SevenNet-0 (machine-learned potential) run on AlCuF6 (No. 148) finished: GH = 35.41 GPa, aggregate Young's modulus Y (VRH) = 77.89 GPa, stiffness matrix element C11 = 71.56 GPa, stiffness matrix element C12 = -9.32 GPa, stiffness matrix element C13 = 23.42 GPa, stiffness matrix element C33 = 92.43 GPa
r²SCAN run on AuHf2Sb3 (No. 115) finished: wavelength of the reflectance dip = 520 nm, dip reflectance = 40 %
PBEsol run on InTiBr6 (No. 148) finished: stiffness matrix element C33 = 51.18 GPa, stiffness matrix element C44 = 20.87 GPa, Poisson's ratio νH in the Hill approximation = 0.220, isotropic aggregate VP = 3.063 km/s, transverse wave speed cT in a polycrystalline solid = 1.836 km/s, Debye temperature from elastic wave velocities = 200.0 K
r²SCAN run on Pd3La2Si (No. 69) finished: formation enthalpy = -0.9 eV per atom
r²SCAN run on LiCuVO4 (Imma), (001) surface, ending in half a plane of Li over 2 O finished: direction-averaged surface stress (tensile positive) = 0.0 N/m
r²SCAN run on TiTaNbRh (P4mm) finished: ħω_p (intraband, unscreened) = 4.99 eV, smallest principal value of unscreened ħω_p = 3.72 eV, lowest plasmon energy = 12.90 eV, plasmonic quality factor −ε1/ε2 at 633 nm = 0.32, solar absorptance αs (opaque) = 35 %, VLT (10 nm film) = 22 %
r²SCAN run on Ga6ZrSc5 (No. 65) finished: distance between the nearest scandium and gallium atoms = 2.87 Å, distance between the nearest zirconium and gallium atoms = 2.90 Å
r²SCAN run on CuAu3Ga (P-1) finished: ħω_p = 7.08 eV, Fermi velocity vF (rms) = 10.3 ×10⁵ m/s, resistivity–mean free path product (ρλ) = 10.5 ×10⁻¹⁶ Ω m², minimum unscreened plasma frequency = 5.89 eV, ωp,max = 7.83 eV, product of resistivity and electron mean free path along the most favourable axis = 8.58 ×10⁻¹⁶ Ω m²
r2SCAN+rVV10 run on a-(HfO2)0.691(SiO2)0.262(Al2O3)0.047 (remark: a learned potential made the glass) finished: Cahill-Pohl minimum thermal conductivity at 300 K = 0.92 W/mK, high-temperature limit of the Cahill-Pohl minimum thermal conductivity = 1.0 W/mK, longitudinal sound velocity = 4.82 km/s, transverse speed of sound = 2.51 km/s
r2SCAN+rVV10 run on TaN(11-20) [P-62m]/orthorhombic SrN6(001) interface finished: closest atomic contact across the interface = 2.50 Å
r2SCAN+rVV10 run on tetragonal PaAs2(001)/cubic SrS(100) interface finished: closest atomic contact across the interface = 3.19 Å, interface dipole = 0.73 eV
PET-OMAD-S (machine-learned potential) run on Cu4NbMg (No. 216) (remark: without LO-TO splitting) finished: ω_max(Γ) = 336 cm-1
r²SCAN run on GdTc3O12 (R3c) finished: occupation n_5d per Gd atom = 1.0, occupied Gd 5d band centre relative to the VBM = -2.51 eV, occupation n_4f per Gd atom = 7.1, occupied Gd 4f band centre relative to the VBM = -1.89 eV, occupation n_4d per Tc atom = 4.2, occupied Tc 4d band centre relative to the VBM = -3.95 eV
r2SCAN+U run on vanadium(IV) sulfate (V(SO4)2) (No. 1) finished: electron effective mass for density of states calculations = 5.0 m_e, effective conduction band density of states (300 K) = 2.8e+20 per cm³, CB1–CB2 separation within the CBM spin channel = 0.02 eV, absolute energy difference between the majority- and minority-spin conduction band edges = 0.91 eV, hole effective mass mh* = 38 m_e, hole density-of-states effective mass = 9.8 m_e
r²SCAN run on Al4Cu3NiY2 (No. 115) finished: C11 = 169 GPa, C12 = 55.2 GPa, C13 = 86.1 GPa, C33 = 143 GPa, C44 = 38.0 GPa, C66 = 46.9 GPa
r2SCAN+rVV10 run on a-(SiO2)0.571(Al2O3)0.214(P2O5)0.214 (remark: a learned potential made the glass) finished: harmonic vibrational heat capacity per unit mass at 100 K = 0.266 J g⁻¹ K⁻¹, harmonic vibrational heat capacity per unit mass at 150 K = 0.416 J g⁻¹ K⁻¹, harmonic vibrational heat capacity per unit mass at 200 K = 0.544 J g⁻¹ K⁻¹, harmonic vibrational heat capacity per unit mass at 250 K = 0.651 J g⁻¹ K⁻¹, harmonic vibrational heat capacity per unit mass at 300 K = 0.740 J g⁻¹ K⁻¹, harmonic vibrational heat capacity per unit mass at 400 K = 0.876 J g⁻¹ K⁻¹